Simulation summary

HgBaSe<sub>2</sub> in Pmc2<sub>1</sub>, Se-on-Hg antisite, on the 2b lattice site at 0.5, 0.35, 0.84 | r2SCAN+rVV10 with HSE06 band edges (remark: further charges may be stable) | unpaired-electron count n<sub>unp</sub> at a net charge of +2 0.00 | unpaired-electron count n<sub>unp</sub> at a net charge of +1 1 | unpaired-electron count n<sub>unp</sub> at a net charge of 0 0.00 | unpaired-electron count n<sub>unp</sub> at a net charge of -2 0.00
Mg3WO6 in R-3, interstitial O | r2SCAN with HSE06 band edges | unpaired-electron count n<sub>unp</sub> at a net charge of +2 0.00 | unpaired-electron count n<sub>unp</sub> at a net charge of +1 1 | unpaired-electron count n<sub>unp</sub> at a net charge of 0 0.00 | unpaired-electron count n<sub>unp</sub> at a net charge of -2 0.00
Sr6Sc2Al4O15 in C2, Fe on Sc's site | r2SCAN with HSE06 band edges | unpaired-electron count n<sub>unp</sub> at a net charge of +2 3 | unpaired-electron count n<sub>unp</sub> at a net charge of +1 4 | unpaired-electron count n<sub>unp</sub> at a net charge of 0 5 | unpaired-electron count n<sub>unp</sub> at a net charge of -1 4 | unpaired-electron count n<sub>unp</sub> at a net charge of -3 4
ZnCN<sub>2</sub> in I-42d, Cu atom occupying a Zn lattice site | r2SCAN with HSE06 band edges | unpaired-electron count n<sub>unp</sub> at a net charge of +1 2 | unpaired-electron count n<sub>unp</sub> at a net charge of 0 1 | unpaired-electron count n<sub>unp</sub> at a net charge of -1 0.00
BiCa<sub>2</sub>F in P2<sub>1</sub>/c, O atom occupying a F lattice site | r2SCAN+rVV10 with HSE06 band edges (remark: further charges may be stable) | unpaired-electron count n<sub>unp</sub> at a net charge of 0 1 | unpaired-electron count n<sub>unp</sub> at a net charge of -1 0.00
orthorhombic perovskite CaKF<sub>3</sub>, Y atom occupying a Ca lattice site | r2SCAN with HSE06 band edges (remark: further charges may be stable) | unpaired-electron count n<sub>unp</sub> at a net charge of +1 0.00 | unpaired-electron count n<sub>unp</sub> at a net charge of 0 1
SnPtSe in Pca2<sub>1</sub>, Sn vacancy | r2SCAN with HSE06 band edges | unpaired-electron count n<sub>unp</sub> at a net charge of +2 0.00 | unpaired-electron count n<sub>unp</sub> at a net charge of +1 1 | unpaired-electron count n<sub>unp</sub> at a net charge of 0 0.00
YSc3O6 in Ia-3, interstitial O | r2SCAN with HSE06 band edges | unpaired-electron count n<sub>unp</sub> at a net charge of +2 0.00 | unpaired-electron count n<sub>unp</sub> at a net charge of +1 1 | unpaired-electron count n<sub>unp</sub> at a net charge of 0 0.00 | unpaired-electron count n<sub>unp</sub> at a net charge of -2 0.00
epsilon-Bi<sub>2</sub>O<sub>3</sub>, Bi vacancy | r2SCAN with HSE06 band edges | unpaired-electron count n<sub>unp</sub> at a net charge of +3 0.00 | unpaired-electron count n<sub>unp</sub> at a net charge of +2 1 | unpaired-electron count n<sub>unp</sub> at a net charge of +1 2 | unpaired-electron count n<sub>unp</sub> at a net charge of 0 1 | unpaired-electron count n<sub>unp</sub> at a net charge of -1 0.00 | unpaired-electron count n<sub>unp</sub> at a net charge of -3 0.00
WSeS in P-3m1, S vacancy | r2SCAN+rVV10 with HSE06 band edges | unpaired-electron count n<sub>unp</sub> at a net charge of 0 0.00 | unpaired-electron count n<sub>unp</sub> at a net charge of -1 1
Zr<sub>3</sub>SiO<sub>8</sub> in I-42m, O self-interstitial | r2SCAN with HSE06 band edges | unpaired-electron count n<sub>unp</sub> at a net charge of +1 1 | unpaired-electron count n<sub>unp</sub> at a net charge of 0 0.00 | unpaired-electron count n<sub>unp</sub> at a net charge of -2 0.00
BaB<sub>2</sub>Se<sub>4</sub> in Cccm, F atom occupying a Se lattice site, at fractional coordinates (0.25, 0.89, 0), position 8l | r2SCAN+rVV10 with HSE06 band edges | unpaired-electron count n<sub>unp</sub> at a net charge of +1 0.00 | unpaired-electron count n<sub>unp</sub> at a net charge of 0 1 | unpaired-electron count n<sub>unp</sub> at a net charge of -1 0.00
Ga<sub>5</sub>As<sub>3</sub>Se<sub>3</sub> in Pmm2, As vacancy, Wyckoff position 2g (0, 0.17, 0.76) | r2SCAN+rVV10 with HSE06 band edges (remark: further charges may be stable) | unpaired-electron count n<sub>unp</sub> at a net charge of +1 0.00 | unpaired-electron count n<sub>unp</sub> at a net charge of -1 0.00 | unpaired-electron count n<sub>unp</sub> at a net charge of -2 1 | unpaired-electron count n<sub>unp</sub> at a net charge of -3 0.00